## PdP2 (space group Pa-3), at 600 K
r²SCAN results
third- to second-order force ratio F3/F2 in percent at classical thermal displacements: 17
four-phonon share of heat-carrying phonon scattering in per cent: 5
coherences' conductivity κC as a percentage of total lattice thermal conductivity: 1

## CdIn4As4S (space group R3m), at 600 K
r2SCAN+rVV10 results
third- to second-order force ratio F3/F2 in percent at classical thermal displacements: 28
four-phonon share of heat-carrying phonon scattering in per cent: 41
coherences' conductivity κC as a percentage of total lattice thermal conductivity: 3

## InGa2F9 (space group P321), at 300 K
r²SCAN results
third- to second-order force ratio F3/F2 in percent at classical thermal displacements: 19
four-phonon share of heat-carrying phonon scattering in per cent: 11
coherences' conductivity κC as a percentage of total lattice thermal conductivity: 11

## BaWTeO5F2 (space group P21/c), at 300 K
r²SCAN results
third- to second-order force ratio F3/F2 in percent at classical thermal displacements: 15
four-phonon share of heat-carrying phonon scattering in per cent: 14
coherences' conductivity κC as a percentage of total lattice thermal conductivity: 39